Simulation summary

compound & symmetry & theory & RI & birefringence Δn \\
\hline
IrSbTe & P2₁3 & r²SCAN, of the electrons alone & 4.230 & 0.000 \\
La₂MgO₆Zr & R-3 & r²SCAN, of the electrons alone, at long wavelengths & 2.108 & 0.106 \\
LiScS2 & R-3m & r²SCAN, of the electrons alone, at long wavelengths & 2.480 & 0.339 \\
CaZn(SeCN)4 & P-1 & r²SCAN, of the electrons alone, at long wavelengths & 1.850 & 0.437 \\
Sr2YSbO6 & Fm-3m & r²SCAN, of the electrons alone, at long wavelengths & 1.920 & 0.000 \\
ordered K₀.₈₇₅Li₀.₁₂₅ScCl₂F₂ & Fmm2 & r²SCAN, of the electrons alone, at long wavelengths & 1.587 & 0.131 \\
Na₅NpO₆ & C2/m & r²SCAN, of the electrons alone, at long wavelengths & 1.792 & 0.032 \\
lithium scandate & I4₁/amd & r²SCAN, of the electrons alone & 1.986 & 0.012 \\